Calculated properties

Crystal & Space group & Functional & Remark & Result \\
\hline
Sr₄GeTeI₂ & No. 10 & r²SCAN & - & unit cell volume (Z = 1) 311.2 Å³ \\
VTaZrSc & No. 25 & GGA-PBE & - & conventional cell volume (Z = 1) 76.93 Å³; volume per atom 19.23 Å³ \\
NiLu & No. 62 & r²SCAN & - & conventional cell volume (8 atoms) 148.2 Å³ \\
CuCsS₆ & No. 2 & HSE06+D3 & - & unit cell volume 769.0 Å³; number of atoms in the cell 32; volume per atom 24.03 Å³ \\
ZnMnLa₆N₂ & No. 139 & HSE03 & doubtful & unit cell volume (20 atoms) 510.7 Å³ \\
Cr₂PbO₄ & No. 40 & PBE+U & - & conventional cell volume 468.2 Å³; number of formula units Z 4; volume per atom 16.72 Å³ \\
Ti₃HfB₈ & No. 191 & GGA-PBEsol & - & conventional cell volume 105.1 Å³; number of formula units Z 1; volume per atom 8.760 Å³ \\
ZnLi₂Br₄ & No. 111 & vdW-DF-cx & - & volume of the conventional unit cell 191.7 Å³; number of formula units Z 1; volume per atom 27.39 Å³ \\
Zr₄C₂SbP & No. 187 & r²SCAN+rVV10 & - & unit-cell volume 134.3 Å³; number of formula units Z 1 \\
pilsenite (Bi₄Te₃) & - & MACE-MPA-0 (machine-learned potential) & - & unit-cell volume (hexagonal axes, Z = 3) 764.6 Å³ \\
CsBiCl6 & R-3m & GGA-PBEsol & - & conventional cell volume (hexagonal axes) 813.8 Å³; number of formula units Z 3 \\
Ir₃Nb & No. 194 & BEEF-vdW & - & volume of the conventional unit cell 121.4 Å³; number of atoms in the cell 8; volume per atom 15.18 Å³ \\
InHoTe₂ & No. 166 & r²SCAN+rVV10 & - & conventional cell volume (hexagonal axes, 12 atoms) 394.0 Å³ \\
CdHg2Te3 & Cmc21 & LDA & - & conventional cell volume (Z = 4) 819.2 Å³ \\
TaHf₂Se₃Te₃ & No. 156 & rev-vdW-DF2 & - & unit-cell volume (9 atoms) 235.0 Å³ \\
Zn₂RhMn & No. 139 & r²SCAN & - & cell volume V 109.8 Å³; number of formula units Z 2; volume per atom 13.73 Å³ \\
Al₂Ga₃InSb₆ & No. 8 & r²SCAN & - & unit cell volume (Z = 2) 721.6 Å³; volume per atom 30.07 Å³ \\
SnPbCsI₅ & No. 69 & GGA-PBE & - & volume of the unit cell 2848 Å³; number of atoms in the cell 64 \\
Cu₂MgBa & No. 194 & GGA-PBEsol & - & unit cell volume 191.1 Å³; number of formula units Z 2 \\
LaFeIrSn2 & I-4m2 & GGA-PBEsol & not the ground state & volume of the conventional unit cell (10 atoms) 214.3 Å³; volume per atom 21.43 Å³ \\
ordered Ga₀.₂In₀.₈N & No. 87 & GGA-PBEsol & - & unit-cell volume 238.3 Å³; number of atoms in the cell 20 \\
zinc-blende ZnSe & F-43m & PET-OMat-S+D3(BJ) (machine-learned potential) & - & cell volume 181.4 Å³; number of formula units Z 4; volume per atom 22.68 Å³ \\
IrBaGe & No. 198 & GGA-PBE & - & volume of the unit cell (12 atoms) 314.8 Å³ \\
ZnMgSr₄N₄ & No. 65 & GGA-PBEsol & - & conventional cell volume 383.2 Å³; number of formula units Z 2; volume per atom 19.16 Å³ \\